{"compound": "BaPr₂CoS₅", "space_group": "#140", "method": "r²SCAN", "net moment without 4f moments [μB per formula unit]": 0.00}
{"compound": "NdPuSbI₂", "space_group": "#156", "method": "r2SCAN+rVV10", "net moment without 4f moments [μB per formula unit]": 5.68, "magnetisation without 4f moments [T]": 0.36, "spin polarisation at Fermi level percent without 4f moments": 51}
{"compound": "K₃ErOs₂O₉", "space_group": "#164", "method": "r²SCAN", "net moment without 4f moments [μB per formula unit]": 0.00}
{"compound": "TmFe₄Al₈", "space_group": "#139", "method": "r²SCAN", "net moment without 4f moments [μB per formula unit]": 6.93, "magnetisation without 4f moments [T]": 0.43, "spin polarisation at Fermi level percent without 4f moments": -45}
{"compound": "HoMn₆Sn₆", "space_group": "#191", "method": "r²SCAN", "net moment without 4f moments [μB per formula unit]": 0.00}
{"compound": "Pr₃Mn₂Sb₃O₁₄", "space_group": "#166", "method": "r2SCAN+U", "net moment without 4f moments [μB per formula unit]": 0.00}
{"compound": "TbTi₂Ga₄", "space_group": "#139", "method": "r²SCAN", "net moment without 4f moments [μB per formula unit]": 0.00}
{"compound": "Tl₄Ho₃PuS₈", "space_group": "#166", "method": "r2SCAN+rVV10", "net moment without 4f moments [μB per formula unit]": 0.00}
{"compound": "TbCoSn", "space_group": "Pnma", "method": "r²SCAN", "net moment without 4f moments [μB per formula unit]": 0.00}